According to r²SCAN, BaSrV4N8 (space group P-31m) has a volume of the unit cell of 206.6 Å³, a number of atoms in the cell of 14 and a volume per atom of 14.76 Å³. At the r²SCAN level, tetragonal BaMgCu (space group I4/mmm) shows a volume of the conventional unit cell of 375.8 Å³, a number of atoms in the cell of 12 and a volume per atom of 31.32 Å³. At the PBE level, cubic PtAsCu₆ (space group Fm-3m) shows a unit cell volume of 419.7 Å³, a number of formula units Z of 4 and a volume per atom of 13.12 Å³. At the PET-OMat-S (machine-learned potential) level, monoclinic In₅BSbPAs₄ (space group Pm) shows a conventional cell volume of 325.7 Å³ and a number of atoms in the cell of 12. According to PBEsol, hexagonal Ti₆Si₂C (space group P-62m) has a conventional cell volume of 124.2 Å³ and a number of formula units Z of 1. According to r²SCAN+rVV10, monoclinic YScHfSe₅ (space group P2₁/c) has a unit cell volume (32 atoms) of 706.9 Å³ and a volume per atom of 22.09 Å³. According to MACE-MPA-0 (machine-learned potential), trigonal NiRhF₆ (space group P-31c) has a unit cell volume (16 atoms) of 196.2 Å³ and a volume per atom of 12.26 Å³. At the r²SCAN+rVV10 level, Nb2Ni3P4 (space group P-3m1) shows a volume of the conventional unit cell of 255.8 Å³, a number of formula units Z of 2 and a volume per atom of 14.21 Å³. According to PBEsol, cubic Ti₃NbH₈ (space group Pm-3m) has a unit cell volume of 85.93 Å³ and a number of formula units Z of 1. At the r²SCAN+rVV10 level, Cs2RbAlCl6 (space group Fm-3m) shows a cell volume of 1236 Å³, a number of atoms in the cell of 40 and a volume per atom of 30.89 Å³. At the PBEsol level, orthorhombic Mo₂CrN₃ (space group Cmc2₁) shows a volume of the conventional unit cell of 220.8 Å³ and a number of formula units Z of 4. At the OFR2 level, hexagonal Sc₆RuS₂ (space group P-62m) shows a unit-cell volume (Z = 1) of 167.0 Å³. According to HSE06, rhombohedral Y₃N₂ (space group R-3m) has a conventional cell volume (hexagonal axes) of 275.4 Å³ and a number of formula units Z of 3. At the vdW-DF3-opt2 level, Ba2PdO4 (space group Cmmm) shows a unit cell volume of 275.3 Å³ and a number of formula units Z of 2. According to PBEsol, tetragonal ZrCoNi₆ (space group P4/mmm) has a unit cell volume of 92.38 Å³ and a number of formula units Z of 1. At the r²SCAN level, hexagonal TaS₂ (space group P6₃/mmc) shows a volume of the conventional unit cell (6 atoms) of 123.1 Å³. According to vdW-DF3-opt2, PbAsTe (space group P-3m1) has a unit cell volume of 181.5 Å³ and a number of formula units Z of 2. At the PBE+U level, orthorhombic Gd₂SnS₅ (space group Pbam) shows a unit cell volume of 344.8 Å³, a number of atoms in the cell of 16 and a volume per atom of 21.55 Å³. According to r²SCAN, rhombohedral VB₂ (space group R-3m) has a unit cell volume (hexagonal axes) of 149.4 Å³ and a number of formula units Z of 6. According to r²SCAN+rVV10, cubic ordered In₀.₈₇₅Ga₀.₁₂₅P (space group F-43m) has a unit-cell volume (64 atoms) of 1586 Å³. At the PBE level, tetragonal MgO₂ (space group I4₁/amd) shows a cell volume (Z = 4) of 153.4 Å³ and a volume per atom of 12.78 Å³. According to PBEsol, triclinic ordered Li₂ScAlSe₁.₅S₂.₅ (space group P1) has a unit cell volume of 358.4 Å³ and a number of atoms in the cell of 16. At the r²SCAN level, CeRu4Al3 (space group Im-3m) shows a volume of the unit cell of 238.6 Å³ and a number of formula units Z of 2. At the r²SCAN level, Hf2GaSb3 (space group P-4m2) shows a cell volume of 132.7 Å³ and a number of formula units Z of 1. At the r²SCAN+SOC level, TiIrRhPt (space group Pmmm) shows a volume of the conventional unit cell of 57.36 Å³ and a number of formula units Z of 1. At the PET-OMAD-S (machine-learned potential) level, trigonal MoZr₂C₂N (space group P3m1) shows a cell volume of 69.25 Å³ and a number of atoms in the cell of 6. According to rVV10, HfSnSe2Te2 (space group P-3m1) has a unit cell volume (6 atoms) of 174.9 Å³ and a volume per atom of 29.15 Å³. At the PET-OMat-S (machine-learned potential) level, rhombohedral La₆IrCo (space group R-3) shows a conventional cell volume (hexagonal axes, 24 atoms) of 821.0 Å³ and a volume per atom of 34.21 Å³. According to LAK, cubic TiOsIn₂ (space group F-43m) has a unit cell volume of 292.1 Å³ and a number of atoms in the cell of 16. At the r²SCAN+rVV10 level, LiICl4 (space group P-1) shows a unit-cell volume of 147.5 Å³ and a number of formula units Z of 1. At the rev-vdW-DF2 level, CrGeTe3 (space group R-3) shows a cell volume (hexagonal axes, Z = 6) of 838.8 Å³ and a volume per atom of 27.96 Å³. According to MACE-MPA-0 (machine-learned potential), rhombohedral ordered K₀.₅Li₀.₅BiO₃ (space group R32) has a unit cell volume (hexagonal axes, 30 atoms) of 426.0 Å³.